Computed values

Task: estimate the B1WC result for ZrTeF₂ [Pmmn].
Answer: calculated electronic band gap 1.1 eV